Calculations on NbNi3 [P63/mmc, No. 194] with r²SCAN+rVV10 (remark: doubtful: it includes the strain energy of another functional's geometry) yield a ΔHf of -0.24 eV per atom. As measured, NbNi3 (δ) has a formation enthalpy of -130 kJ/mol. Calculations on C2/c LiTa3O8(110) on F-43m InAs(110) with r²SCAN+rVV10 yield a work of separation of 0.34 J m⁻², a smallest cross-interface atomic separation of 2.22 Å and an interfacial dipole of -0.95 eV. With r²SCAN + spin-orbit coupling, we obtain for LaNi4Pd8 [I4/mmm, No. 139] a spin magnetization of 0.28 T. Calculations on the CuScSrTe3 (110) surface [Cmcm, No. 63] (4.0 Å film) with WC yield a calculated lowest direct band-gap energy E_dir of 0.917 eV. With DFT (r2SCAN), we obtain for the (111) surface of Ti3Zn3N [Fd-3m] (ending in 3 Zn over 3 Ti) a work function Φ of 4.36 eV. Calculations on CGa6Hf10 [P-31m, No. 162] with DFT (r2SCAN) yield a number of 5d electrons per hafnium atom in filled states of 3.0, a band center ε_5d − EF of occupied Hf states of -2.02 eV, a number of 4s electrons per gallium atom in filled states of 1.1, a band center ε_4s − EF of occupied Ga states of -6.65 eV, a number of 4p electrons per gallium atom in filled states of 2.5 and a band center ε_4p − EF of occupied Ga states of -2.27 eV. With DFT (r2SCAN), we obtain for the (010) surface of Ti4Ni2P3 [Amm2] (10.7 Å film) a surface energy γ of 2.24 J m⁻². Calculations on single-layer SnS contacted by Sb (01-12) with r²SCAN+rVV10 with HSE06 band edges (remark: this method failed a lab check: a barrier's change between two contacts, against spectra) yield an electron Schottky barrier of 1.026 eV and a hole Schottky barrier of 1.111 eV.